the YNi2B2C (100) surface (I4/mmm) (film thickness 3.5 Å) was studied in PET-OMat-S (machine-learned potential), where its E_surf equals 1.99 J m-2.
the SrLu2O4 (001) surface (Pnma) (top layer O, then O and Sr) was studied in DFT (r2SCAN), where its E_surf equals 1.16 J m-2.